DFT results

2H delafossite CuAlO2; HSE06; calculated bandgap energy: 3.48 eV
CoIBr [I2_12_12_1]; r2SCAN+U; calculated bandgap energy: 2.60 eV
La6CdIn [Fm-3m]; r²SCAN; calculated bandgap energy: 0.00 eV
Li2SiN2 [I4/mmm], using the Li2CN2 cell parameters; GW (G₀W₀@PBE); calculated bandgap energy: 1.73 eV
RbAsO2 [Ibam]; r2SCAN+rVV10; calculated bandgap energy: 3.55 eV
RbLiMg2Te3 [P3m1]; r2SCAN+rVV10; calculated bandgap energy: 2.23 eV
tetragonal perovskite PbTiO3; r²SCAN; calculated bandgap energy: 2.04 eV
Be4Te3Se [P-43m]; GW (G₀W₀@PBE); calculated bandgap energy: 2.71 eV
SiO2 [I41/amd], +4.5% biaxial strain in the (100) plane; TPSS; calculated bandgap energy: 5.66 eV [measured: unstrained SiO2 (hexagonal, P3121): band gap = 8.9 eV (direct)]
Ca4ZrTi3O12 [R3]; r²SCAN; calculated bandgap energy: 3.47 eV
M-type LuTaO4 [C2/c]; HSE06; calculated bandgap energy: 5.74 eV
BaZrWO6 [P6_322]; r²SCAN; calculated bandgap energy: 3.80 eV
AgSbI4 [P2/m]; r2SCAN+rVV10; calculated bandgap energy: 1.10 eV
B2NP [P-6m2]; r2SCAN+D3(BJ); calculated bandgap energy: 0.58 eV
Sn2SSe3 [C2]; GGA-PBEsol; calculated bandgap energy: 1.15 eV
chalcopyrite MgSiN2 [I-42d], (110) surface, 11.4 Å film; HSE06@PBE; calculated bandgap energy: 4.00 eV [measured: bulk MgSiN2 (Pna21): band gap = 5.6 eV (X-ray emission and absorption)]